Simulation summary

- YCu3Se3 in R-3: r2SCAN conventional cell volume (hexagonal axes) 829.5 Å³, number of atoms in the cell 42
- Ca6PAsCl6 in P4/mmm: PBE unit cell volume (14 atoms) 379.8 Å³
- Sc7C5 in C2/m: r2SCAN+rVV10 volume of the unit cell (Z = 2) 338.4 Å³, volume per atom 14.10 Å³
- AgI in Cmcm: r2SCAN+rVV10 unit cell volume (8 atoms) 227.8 Å³, volume per atom 28.47 Å³
- Bi2In3SbTe9 in Cm: rVV10 cell volume (Z = 2) 1021 Å³, volume per atom 34.03 Å³
- fcc Cu: r2SCAN volume of the conventional unit cell 45.93 Å³, number of atoms in the cell 4
- Mg5Se2Te3 in Cm: PBE unit cell volume 624.0 Å³, number of formula units Z 2
- HfS2 in I4_1/amd: SevenNet-l3i5 (machine-learned potential) volume of the unit cell 287.5 Å³, number of atoms in the cell 12